First-principles data

* tetragonal Ga2Te3 (I41md), p-type conduction: HSE06 + SOC maximum power factor divided by relaxation time at 300 K with a Seebeck coefficient magnitude of at least 100 μV/K 2.5 ×10¹⁰ W/(m K² s), maximum power factor divided by relaxation time at 600 K with a Seebeck coefficient magnitude of at least 100 μV/K 13 ×10¹⁰ W/(m K² s)
* hexagonal GaP, p-type conduction: HSE06 + SOC maximum power factor divided by relaxation time at 300 K 6.0 ×10¹⁰ W/(m K² s), maximum power factor divided by relaxation time at 600 K 21 ×10¹⁰ W/(m K² s), maximum power factor divided by relaxation time at 900 K 42 ×10¹⁰ W/(m K² s)
* double perovskite MoCaSr2O6, p-type conduction: HSE06 + SOC (remark: The holes are so heavy that they may hop rather than move in bands, which the calculation assumes) maximum power factor divided by relaxation time at 300 K 12 ×10¹⁰ W/(m K² s), maximum power factor divided by relaxation time at 600 K 13 ×10¹⁰ W/(m K² s)
* Cu6TaNbS8 (P-4m2), holes: r²SCAN + SOC maximum power factor divided by relaxation time at 300 K 15 ×10¹⁰ W/(m K² s), maximum power factor divided by relaxation time at 600 K 34 ×10¹⁰ W/(m K² s), maximum power factor divided by relaxation time at 900 K 43 ×10¹⁰ W/(m K² s)